Simulation summary

## B32 LiIn
r2SCAN+rVV10 results
unit cell volume: 313.6 Å³
number of atoms in the cell: 16
volume per atom: 19.60 Å³

## Cu$_{3}$Sn (Pm$\bar{3}$m)
PET-OMAD-S (machine-learned potential) results
unit cell volume (Z = 1): 55.33 Å³